formula & symmetry & method & result \\
\hline
Pd3Se4 & C2/m & DFT (PBEsol) & volume of the unit cell 264.8 Å³; number of atoms in the cell 14; volume per atom 18.92 Å³ \\
Fr2NpO2Br4 & P21/c & r2SCAN+U & conventional cell volume (Z = 2) 644.6 Å³; volume per atom 35.81 Å³ \\
C3Si7 & Cm & PET-OMat-S (machine-learned potential) & unit cell volume (Z = 2) 274.9 Å³ \\
FeB-type hafnium monosilicide & Pnma & PET-OMat-S (machine-learned potential) & unit cell volume 137.4 Å³; number of atoms in the cell 8; volume per atom 17.18 Å³ \\
Pt2Ni2GeSi & P4mm & hybrid DFT (HSE06) & volume of the conventional unit cell 77.90 Å³; number of atoms in the cell 6 \\
rhombohedral BiAlO3 & R3c & r2SCAN+D3(BJ)-ATM & cell volume (hexagonal axes, Z = 6) 330.5 Å³ \\
UReO6 & R32 & r2SCAN+rVV10 & cell volume (hexagonal axes) 3382 Å³; number of atoms in the cell 240 \\
KAl(SO4)2 & P-3 & r2SCAN+rVV10 & unit cell volume 148.3 Å³; number of formula units Z 1; volume per atom 12.36 Å³ \\
Pb2HfTiO6 & P4/mmm & PBE+U & cell volume V (10 atoms) 135.2 Å³ \\
RhPtGe2 & Pmn21 & revTPSS & conventional cell volume 123.4 Å³; number of atoms in the cell 8 \\
BaSrLaBiO6 & P-1 & DFT (r2SCAN) & unit cell volume (Z = 2) 330.2 Å³ \\
Tl2GaAl2N5 & I-4m2 & TM & cell volume 262.1 Å³; number of atoms in the cell 20 \\
Ta2ZnC & R-3m & hybrid DFT (HSE06) & conventional cell volume (hexagonal axes) 171.3 Å³; number of atoms in the cell 12 \\
BaThAlP3 & Pnma & r2SCANh & volume of the conventional unit cell 594.2 Å³; number of atoms in the cell 24; volume per atom 24.76 Å³ \\
Ag5SnSb & P4/mmm & DFT (PBEsol) & volume of the conventional unit cell (7 atoms) 140.6 Å³; volume per atom 20.09 Å³ \\
Fe2Ni & Cmcm & DFT (r2SCAN) & volume of the unit cell 138.8 Å³; number of formula units Z 4 \\